Simulation summary

1. AuGaO2 (P63/mmc): r²SCAN isochoric heat capacity (50 K) 18.0 J/(mol K), isochoric heat capacity (100 K) 36.8 J/(mol K), isochoric heat capacity (200 K) 64.4 J/(mol K), isochoric heat capacity (298 K) 79.2 J/(mol K), isochoric heat capacity (600 K) 93.6 J/(mol K), isochoric heat capacity (1000 K) 97.6 J/(mol K)
2. orthorhombic Y₂FeO₅ (Pnma): r2SCAN+U isochoric heat capacity (50 K) 19.2 J/(mol K), isochoric heat capacity (100 K) 62.4 J/(mol K), isochoric heat capacity (200 K) 126.4 J/(mol K), isochoric heat capacity (298 K) 157.6 J/(mol K), isochoric heat capacity (600 K) 187.2 J/(mol K), isochoric heat capacity (1000 K) 195.2 J/(mol K)